Y3GaO6 (space group Cmc2_1, No. 36) | PBEsol | cell volume (Z = 4): 521.5 Å³ | volume per atom: 13.04 Å³
HfPo (space group P63/mmc) | r2SCAN | cell volume: 103.2 Å³ | number of formula units Z: 2 | volume per atom: 25.79 Å³
CuPt-ordered In2AsSb | PBE | cell volume (hexagonal axes): 396.6 Å³ | number of atoms in the cell: 12
Zr2TaTe6 (space group C2/m, No. 12) | vdW-DF3-opt2 | cell volume (18 atoms): 511.2 Å³
ScTlS2 (space group P63/mmc) | PBE | cell volume: 188.2 Å³ | number of atoms in the cell: 8 | volume per atom: 23.53 Å³
Al3BO6 (space group P-1, No. 2) | r2SCAN | cell volume: 164.0 Å³ | number of atoms in the cell: 20
Ca2MnO3Cl (space group P4/nmm, No. 129) | r2SCAN+U+rVV10 | cell volume (14 atoms): 197.1 Å³
LaFe2Si (space group C2/m) | r2SCAN | cell volume: 150.4 Å³ | number of formula units Z: 2
cubic SrVO3 (space group Pm-3m) | PET-OMat-S (machine-learned potential) | cell volume (5 atoms): 59.75 Å³ | volume per atom: 11.95 Å³
Na2CaMnP2O8 (space group P-3m1, No. 164) | r2SCAN | cell volume (Z = 1): 162.2 Å³
YTh2H6 (space group P-3m1, No. 164) | PBEsol | cell volume: 114.3 Å³ | number of atoms in the cell: 9
InGa5BP7 (space group R3m, No. 160) | PET-OMAD-S (machine-learned potential) | cell volume (hexagonal axes): 820.4 Å³ | number of formula units Z: 3
fluorite-type PtAl2 | LDA | cell volume (12 atoms): 200.3 Å³
TiPd2Zn3 (space group P4mm, No. 99) | MACE-MPA-0 (machine-learned potential) | cell volume (Z = 1): 89.78 Å³
WPtGe (space group P4/nmm) | LDA | cell volume (Z = 2): 94.08 Å³
Ti2Ag5 (space group R-3m, No. 166) | EAM (force field) | cell volume (hexagonal axes): 365.6 Å³ | number of atoms in the cell: 21